## Sr2Sn2SeS3 in Cm
AM05 results
remark: doubtful: it includes the strain energy of another functional's geometry
enthalpy of formation: -1.37 eV per atom

## Ba2TaAs3 in Cmcm
PET-OMAD-S (machine-learned potential) results
remark: doubtful: it relaxed to a cell whose proportions differ from the given one's by over 8%
enthalpy of formation: -0.88 eV per atom

## Sr2Pd3InAs4 in P-4m2
r²SCAN results
enthalpy of formation: -0.77 eV per atom

## MgHg6Te7 in R3m
PBEsol+D3(BJ) results
remark: doubtful: it includes the strain energy of another functional's geometry
enthalpy of formation: -0.14 eV per atom

## TlCuFeBr5 in C2/c
r2SCAN+U+rVV10 results
enthalpy of formation: -0.66 eV per atom

## Rb3BaBi(P2O7)2 in P21
r²SCAN results
enthalpy of formation: -2.49 eV per atom

## Mg3Zn4Al2 in C2/m
r²SCAN results
enthalpy of formation: -0.04 eV per atom

## TlZnMoF6 in Imma
r2SCAN+U results
enthalpy of formation: -2.55 eV per atom

## Cu4InP10 in R3m
r²SCAN results
enthalpy of formation: -0.16 eV per atom

## NH4CuCl3 in P-4m2
r2SCAN+U results
enthalpy of formation: -0.66 eV per atom

## ZnLa2N2 in I4/mmm
HSE results
remark: doubtful: it includes the strain energy of another functional's geometry
enthalpy of formation: -0.98 eV per atom

## Y2PdGe3 in Pmm2
r²SCAN results
enthalpy of formation: -0.85 eV per atom